First-principles data

At the r2SCAN level, Pd4CuSn (space group C2/m) shows a minimum Pd–Cu interatomic distance of 2.71 Å, a shortest Pd–Pd bond length of 2.74 Å and a minimum Pd–Sn interatomic distance of 2.74 Å.

According to HSE06, a rhodium substitutional on lanthanum (Rh$_{La}$) in amorphous lanthanum-oxygen (40 at.% La and 60 at.% O) (site average) (remark: this method missed its lab check; a learned potential made the glass) has a vertical (Franck–Condon) -1 → 0 transition level above the VBM of 1.11 eV, an E$_c$ − E$_{vert}$(-1→0) of 3.66 eV, a vertical (Franck–Condon) -1 → -2 transition level above the VBM of 4.04 eV, an E$_c$ − E$_{vert}$(-1→-2) of 0.73 eV, a vertical (Franck–Condon) -2 → -1 transition level above the VBM of 1.79 eV and an E$_c$ − E$_{vert}$(-2→-1) of 2.98 eV.

According to PBEsol, ScTiRuFe (space group F$\bar{4}$3m) (keeping the ScZrRuFe lattice) has a min. optical phonon freq. at Γ (imag. as negative) of 163.0 cm⁻¹.

According to PBEsol, a neutral Pt vacancy in RhPt (space group P4/nmm) (32-atom cell) has a DOS near E$_F$ (about ±0.4 eV) of 1.483 states/eV per atom.

At the r2SCAN+rVV10 level, antimonene on ZrNCl shows an E$_{bind}$ of 10.6 meV/Å², a separation between the two sheets of 3.63 Å and an interlayer dipole step of 0.118 eV.

At the r2SCAN+rVV10 level, NbSb$_2$(10$\bar{1}$) (C2/m)/HfSe$_2$(0001) (P$\bar{3}$m1) shows a minimum distance across the interface d$_{min}$ of 3.39 Å and a dipole potential step across the interface of -0.283 eV.

At the r2SCAN level, BaB5O7F3 (space group Cmc21) (at 300 K) shows a median group velocity v$_g$ of the heat carriers in the direction of maximum thermal conductivity of 1.9 km/s and a median phonon lifetime (heat-carrying modes, κ$_{max}$ direction) of 1.0 ps.

At the r2SCAN level, MgMoRh$_6$ (space group P4/mmm) shows a Mo 4d projected DOS at the Fermi level (states/eV per Mo atom) of 0.77 and a Rh 4d projected DOS at the Fermi level (states/eV per Rh atom) of 0.79.